DFT results

Task: estimate the r2SCAN meta-GGA result for NaAg$_{2}$InF$_{8}$ [No. 97].
Answer: EFG V$_{zz}$ (Na) 0.63 ×10²¹ V/m², EFG asymmetry (Na) 0.00, magnitude of the Na quadrupole coupling constant 1.58 MHz, max. NQR freq. (Na) 0.789 MHz, EFG V$_{zz}$ (Ag) -13.3 ×10²¹ V/m² and EFG asymmetry (Ag) 0.01

Q: What does r2SCAN meta-GGA give for Ba$_{2}$Pd$_{2}$In [No. 15] (remark: metallic, and in good metals electrons carry most of the heat)?
A: The Pugh's ductility index (B/G) is 2.68, the v$_{l}$ is 3.13 km/s, the transverse speed of sound is 1.56 km/s, the mean sound speed is 1.75 km/s, the T$_{Debye}$ is 171 K and the theoretical minimum κ$_{L}$ is 0.37 W m-1 K-1.

Task: estimate the r2SCAN+U result for Na$_{2}$TlMnF$_{8}$ [No. 12].
Answer: electron effective mass along b 2.9 mₑ, effective mass of electrons at an angle of 3° to the normal of the ab plane 3.0 mₑ and electron effective mass m$_{e}$* at 3° from a 12 mₑ

Task: estimate the r2SCAN meta-GGA result for BaNi$_{8}$As$_{4}$ [No. 87].
Answer: average QTAIM charge of Ba 1.31 e, average QTAIM charge of Ni 0.05 e and average QTAIM charge of As -0.43 e